{"compound": "MgSn₂Te₃", "space_group": "P-3m1, trigonal", "method": "MACE-MPA-0 (machine-learned potential)", "lowest Γ-point phonon frequency excluding acoustic modes (imaginary reported as negative) [1/cm]": 39.40}